Calculated properties

At the r²SCAN level, Ni2PdZn4 [I4/mmm] shows a cell volume (Z = 2) of 192.5 Å³.
According to r2SCAN+rVV10, BaSrBr4 [No. 166] has a cell volume (hexagonal axes) of 635.2 Å³ and a number of formula units Z of 3.
According to r²SCAN, BiIrSe [Pca21] has a cell volume of 255.7 Å³, a number of formula units Z of 4 and a volume per atom of 21.31 Å³.
At the WC level, 2H delafossite AgAlO2 shows a cell volume (Z = 2) of 88.83 Å³.
According to LDA, NaLiSnF6 [No. 149] has a cell volume (9 atoms) of 102.7 Å³.
According to PBE, NaCaLaI6 [No. 149] has a cell volume of 391.6 Å³ and a number of formula units Z of 1.
At the r2SCAN+rVV10 level, TiRuS3 [No. 182] shows a cell volume of 160.7 Å³ and a number of formula units Z of 2.
At the r2SCAN+D3(BJ) level, 1T-NbSe2 [P-3m1] shows a cell volume of 65.34 Å³ and a number of formula units Z of 1.
At the PBEsol level, Ti4V5 [No. 139] shows a cell volume of 261.0 Å³ and a number of atoms in the cell of 18.
According to r²SCAN, Zr5N4 [No. 87] has a cell volume (Z = 2) of 242.3 Å³.
At the PBE level, BaSrTe2 [No. 225] shows a cell volume of 578.1 Å³ and a number of formula units Z of 4.
According to optB86b-vdW, ordered Zr0.5Ti0.5 [No. 164] has a cell volume (4 atoms) of 79.53 Å³ and a volume per atom of 19.88 Å³.
According to PBEsol, MgCu4O5 [No. 119] has a cell volume (20 atoms) of 224.2 Å³.
At the r²SCAN level, LaCo2As2 [I4/mmm] shows a cell volume of 172.5 Å³ and a number of atoms in the cell of 10.
According to r2SCAN+rVV10, Cs2InGaS4 [No. 70] has a cell volume of 2038 Å³, a number of formula units Z of 8 and a volume per atom of 31.85 Å³.
According to PBEsol, TiNb3O8 [No. 10] has a cell volume of 135.9 Å³ and a number of atoms in the cell of 12.
According to MACE-MPA-0+D3(BJ) (machine-learned potential), Be2Ge2PSb2As [No. 1] has a cell volume of 170.3 Å³, a number of formula units Z of 1 and a volume per atom of 21.28 Å³.
At the r²SCAN level, Sc2CSe [No. 166] shows a cell volume (hexagonal axes, Z = 3) of 196.0 Å³.
At the r²SCAN level, Li4GeO3(O2) [No. 4] shows a cell volume (Z = 2) of 204.0 Å³.
At the SevenNet-l3i5 (machine-learned potential) level, InAlPAs [No. 25] shows a cell volume (4 atoms) of 99.72 Å³.
At the r²SCAN level, LaMn2PN [Cmcm] shows a cell volume (20 atoms) of 311.2 Å³.
At the rSCAN level, AuPbSb [No. 216] shows a cell volume of 331.1 Å³ and a number of formula units Z of 4.
At the HISS level, Ta4NbN5 [No. 187] shows a cell volume of 105.7 Å³ and a number of formula units Z of 1.
At the r²SCAN level, Cd2ZnSSe2 [Cmc21] shows a cell volume of 610.6 Å³ and a number of atoms in the cell of 24.